Simulation summary

With BEEF-vdW, we obtain for PbSe (space group I4/mmm) a highest zone-centre vibration of the computed cell of 124.5 cm⁻¹.
Calculations on an aluminum atom occupying a zirconium lattice site in orthorhombic ZrCa₂O₄ (space group #55) (under the most favorable growth conditions for the defect) with r²SCAN with HSE06 band edges yield a formation energy with Fermi level at valence band top (charge +1) of 1.59 eV, a formation energy with Fermi level at valence band top (charge 0) of 2.08 eV and a formation energy with Fermi level at valence band top (charge -1) of 3.38 eV.
With DFT (r2SCAN), we obtain for rhombohedral Mn₃MoHf₂ (space group #166) a log moment slope with log volume of 2.35 and a hydrostatic bulk modulus of 149 GPa.
With r²SCAN with spin–orbit coupling, we obtain for orthorhombic SnCuLaTeSe₂ (space group #63) a valence spin splitting of 0.00 meV, a valence spin splitting coefficient α of 0.00 eV Å, a conduction spin splitting of 0.00 meV and a conduction spin splitting coefficient α of 0.00 eV Å.
With DFT (r2SCAN), we obtain for tetragonal B₂PAs (space group #115) ([100], [001] shear strain component = +3%) (remark: without LO-TO splitting) a highest zone-center phonon frequency of 781 cm-1.
Calculations on monoclinic InCsSe₂ (space group #15) with DFT (r2SCAN) yield a static dielectric constant of 8.8.
Calculations on Na2MnTiS4 (space group P2/m) with DFT (r2SCAN) yield a states at the Fermi level per eV per atom of its element (Mn 3d) of 0.25, a states at the Fermi level per eV per atom of its element (Ti 3d) of 0.53 and a states at the Fermi level per eV per atom of its element (S 3p) of 0.14.
Calculations on monoclinic ZnAg₅Li₆ (space group #12) with DFT (r2SCAN) yield an interband ε2 (3 eV) of 2.5 and an interband ε2 (5 eV) of 2.2.
With DFT (r2SCAN), we obtain for hexagonal Ga₆Cu₄Ba (space group #187) a nearest neighbours (Cu–Ga) of 2.53 Å, a nearest neighbours (Cu–Cu) of 2.55 Å and a nearest neighbours (Ba–Ga) of 3.28 Å.
With hybrid DFT (HSE06), we obtain for BiInSb2Te6 (space group Imm2) a theoretical band gap of 0.00 eV.
Calculations on electrons in rhombohedral ZrCaO₃ (space group #161) with HSE06 with spin–orbit coupling yield a highest power factor over relaxation time (with a coefficient of at least 100 microvolt per K, 300 K) of 12 ×10¹⁰ W/(m K² s).
Calculations on CdGa2SnAs4 (space group I-42m) with PBEsol-1/2 yield an excess of the least direct gap over the band gap in PBEsol-1/2 of 0.00 eV.
Calculations on orthorhombic InY₃S₆ (space group #36) with LAK (remark: doubtful) yield a hole mass (harmonic mean over directions) of 0.725 m_e.
With DFT (r2SCAN), we obtain for cubic ZnCuYLa (space group #216) a states at the Fermi level of 0.66 per eV per atom.
With DFT (r2SCAN), we obtain for Nb5N6 (space group P63/mcm) a shear modulus of 166 GPa and a Young's modulus of 419 GPa.
Calculations on tetragonal Pd₄Zr₃Mg (space group #139) with DFT (r2SCAN) yield a formation energy of -0.62 eV/atom.